Simulation summary

r2SCAN meta-GGA run on cubic Hf2RhCu [Fm-3m, #225] finished: unit-cell volume = 272.8 Å³, number of atoms in the cell = 16, volume per atom = 17.05 Å³
r2SCAN meta-GGA run on tetragonal YFe4Ge2 [P42/mnm, #136] finished: unit-cell volume (14 atoms) = 212.7 Å³, volume per atom = 15.19 Å³
r2SCAN+rVV10 run on monoclinic In5BiSe [Pm, #6] finished: unit-cell volume (70 atoms) = 1985 Å³
r2SCAN+D3(BJ) run on monoclinic Mo2S3Te [P2/m, #10] finished: unit-cell volume = 236.5 Å³, number of formula units Z = 2, volume per atom = 19.71 Å³
r2SCAN+rVV10 run on Ca2TiN2 [P-3m1] finished: unit-cell volume = 77.60 Å³, number of atoms in the cell = 5
r2SCAN meta-GGA run on HfNbC2 [P4/mmm] finished: unit-cell volume (4 atoms) = 47.17 Å³
r2SCAN+D3(BJ)+SOC run on tetragonal La3ZnIn2 [P4/mmm, #123] finished: unit-cell volume (6 atoms) = 172.9 Å³, volume per atom = 28.82 Å³
r2SCAN+U run on monoclinic V2Mo3O14 [P2/c, #13] finished: unit-cell volume (Z = 2) = 536.2 Å³
r2SCAN+rVV10 run on orthorhombic TiMo3 [Immm, #71] finished: unit-cell volume (8 atoms) = 124.0 Å³, volume per atom = 15.50 Å³
SCAN run on monoclinic KCu4AsS4 [P21, #4] finished: unit-cell volume (20 atoms) = 383.2 Å³, volume per atom = 19.16 Å³
GGA-PBE run on LaGdFeC2 [Pnma] finished: unit-cell volume (20 atoms) = 331.6 Å³, volume per atom = 16.58 Å³
CHGNet 0.3.0+D3(BJ) (machine-learned potential) run on cubic Kr [Fm-3m, #225] finished: unit-cell volume (4 atoms) = 219.5 Å³